DFT results

[r2SCAN+rVV10] ZrSiSe(001) on a Ru(0001) substrate, lattice match 3: work of separation per unit area = 1.96 J m⁻², shortest interfacial contact distance = 2.42 angstrom, contact potential difference = -0.176 eV
[r2SCAN meta-GGA] Mg2MnIr5B2 (space group P4/mbm): theoretical VBM–CBM gap = 0.00 eV